Computed values

crystal  space group  functional  result
Y₂CaO₄  Fd-3m, cubic  DFT-r2SCAN  unit cell volume 884.8 Å³; number of atoms in the cell 56
CuScO2  P-6m2  DFT (LDA)  unit cell volume (Z = 1) 46.66 Å³